Simulation summary

1. NdRh₂B₂C in I4/mmm, No. 139: DFT-r2SCAN cell volume V 151.9 Å³, number of atoms in the cell 12, volume per atom 12.66 Å³
2. L12 NiPt₃: DFT-r2SCAN volume of the conventional unit cell (4 atoms) 57.12 Å³, volume per atom 14.28 Å³